| Crystal | Symmetry | System | Theory | Result |
|---|---|---|---|---|
| tantalum dioxide (100)/Ti2AlN(0001) interface | - | - | r2SCAN+rVV10 | work of separation 3.93 J/m^2; shortest interatomic distance across the interface 2.13 Å; contact potential difference Φ(film) − Φ(substrate) -0.92 eV |
| B6Cr2Pa | Immm | - | r2SCAN | 400–700 nm absorption cross section per volume of a sphere in water in the small-particle limit 15 μm²/μm³; 700–1350 nm absorption cross section per volume of a sphere in water in the small-particle limit 4.3 μm²/μm³ |
| Ba2LaNbO6 | C2/m | +2% uniaxial strain along [100], other dimensions held | LDA | calculated band-gap energy 3.1 eV |
| OTi2Zn | Cmcm | (001) slab, 8.2 Å film | r2SCAN | density of states within about 0.2 eV of the Fermi energy 0.630 states/eV per atom |
| NiSe2Ta | P21/c | - | r2SCAN+rVV10 | plasma energy ħω_p 1.76 eV; rms band velocity at the Fermi level 3.00 ×10⁵ m/s; product of electrical resistivity ρ and carrier mean free path λ 50.6 ×10⁻¹⁶ Ω m²; lowest plasma frequency ω_p 1.09 eV; maximum plasma frequency 2.57 eV; ρλ along the most favorable axis 25.4 ×10⁻¹⁶ Ω m² |
| HgI4In2Pb | C2/m | - | r2SCAN+rVV10 | CBM effective mass 0.33 m_e |
| C12H26N2O10 | P-1 | - | r2SCAN+rVV10 | ΔE_hull 107 meV per atom; atomization energy per atom 4.42 eV/atom; D_calc 1.52 g/cm3 |
| BeSnAsP | Cc | electrons | HSE06 + spin-orbit coupling | thermopower S with 1e+18 carriers/cm³ at 900 K -627 μV/K; thermopower S with 1e+19 carriers/cm³ at 900 K -430 μV/K; thermopower S with 1e+20 carriers/cm³ at 900 K -244 μV/K; thermopower S with 1e+21 carriers/cm³ at 900 K -126 μV/K |
| Sr2MnReO6 | P21/c | - | HSE06 | maximum absolute site-projected moment within Mn spheres 4.16 Bohr magnetons; maximum absolute site-projected moment within Re spheres 0.38 Bohr magnetons |
| Sc5Ge0.75Sn2.25 | P63/mcm | configurationally random alloy | r2SCAN | E_f -0.8 eV/atom |
| HfO8PbV2 | P-3m1 | - | r2SCAN | ab-plane effective electron mass 1.2 m_e; c-axis electron effective mass 27 m_e |
| wurtzite AlN | P63mc | Zn_Al–S_N complex | r2SCAN | (+/0) donor level above the valence band 0.02 eV |
| ordered inverse spinel Mg2O4Ti | - | substitutional vanadium on the Mg site (6-fold site), 1 in 8 | r2SCAN+D3(BJ) | total spin moment per cell 3 Bohr magnetons; largest atomic spin magnetic moment 1.999 Bohr magnetons |
| La4YSc | Cmmm | - | r2SCAN | lanthanum 5d occupation number per atom 2.4; occupied La 5d band centre relative to E_F -0.95 eV; lanthanum 4f occupation number per atom 0.1; occupied La 4f band centre relative to E_F -0.61 eV; yttrium 4d occupation number per atom 1.9; occupied Y 4d band centre relative to E_F -0.88 eV |
| H6IrNaRa | F-43m | - | HSE06 | calculated min. direct gap 4.56 eV; calculated band gap in the presence of spin-orbit coupling 4.18 eV; calculated E_g^dir (with SOC) 4.25 eV |
| Ba7Br2O15Ru4 | R-3m | - | r2SCAN | ε_2^inter(0.5 eV) 0.50; ε_2^inter(0.75 eV) 0.67; ε_2^inter(1 eV) 1.6; ε_2^inter(1.25 eV) 2.5; ε_2^inter(1.5 eV) 3.4; ε_2^inter(2 eV) 0.41 |
| AlSiS3 | P-1 | - | HSE06+D3 | calculated min. direct gap 3.49 eV; D_calc 2.37 g/cm3; E_hull (compound itself excluded from the hull) 123 meV per atom |
| AuBaLaS2Se | Cmcm | - | r2SCAN and r2SCAN+rVV10 | largest ω_LO among the polar modes 264 cm⁻¹ |
| La8ZnIn2 | C2/m | - | r2SCAN | G 12.2 GPa; Young's modulus (Y) 32.8 GPa; Poisson ratio (ν) 0.34; D_calc 6.52 g/cm3; bulk modulus 34.1 GPa; universal anisotropy 0.96 |
| RbLa(SeO3)2 | C2/c | (110) surface | r2SCAN+rVV10 | surface energy γ 0.4 J/m^2 |
| Ge3La8Sb3 | C2 | - | r2SCAN+rVV10 | net spin moment 0.1 Bohr magnetons per atom |
| Al4As2InSb3 | Cm | - | r2SCAN | median photon energy of the optical transitions 4.073 eV |
| Br6FeZr | C2/c | - | r2SCAN+U+rVV10 | θ_CW -4.6 K |
| KNaO4Se | I-4 | - | r2SCAN | conduction-band density-of-states effective mass 0.62 m_e; effective density of states for electrons at T = 300 K 1.2e+19 cm^-3; splitting between the lowest and second-lowest conduction bands 3.23 eV; valence-band separation E_v1 − E_v2 0.00 eV |
| BrCl7Zr3 | P3m1 | - | r2SCAN+rVV10 | mean Zr Bader volume 14.1 Å3; mean Br Bader volume 30.3 Å3; mean Cl Bader volume 29.1 Å3 |
| SrAgSCl | P4/nmm | - | PBEsol | frequency of the lowest Γ-point optical mode (negative values denote imaginary frequencies) 45.34 cm⁻¹ |
| Se4TeZn5 | R3m | - | r2SCAN | maximum Pockels coefficient r_max 3.20 pm/V; (n³r)_max 55.9 pm/V; max. EO figure of merit n³r/ε_r (ε_r parallel to the field) 5.74 pm/V |
| PdS2SeSi | C2/m | - | r2SCAN+rVV10 | CBM effective mass 0.55 m_e |
| Y3In | P63/mmc | (10-10) surface | r2SCAN | WF 3.5 eV |
| CoSc3 | Pnma | - | r2SCAN | DOS at the Fermi level 0.99 per eV per atom |
| BaTi(BO3)2 | P-31c | - | r2SCAN+rVV10 | D_calc 4.21 g/cm3; E_hull (compound itself excluded from the hull) 13 meV per atom; atomization energy per atom 6.78 eV/atom |
| Ca2MgO3 | P-3m1 | (10-11) surface, ending in half a plane of Ca over O and Mg, from the bulk band edges | r2SCAN | surface electron affinity χ -0.8 eV |